CdZn3Te4 (P-43m) | r2SCAN+rVV10 | average linear TEC at T = 1000 K 8.2 ppm/K | average linear TEC at T = 1300 K 8.3 ppm/K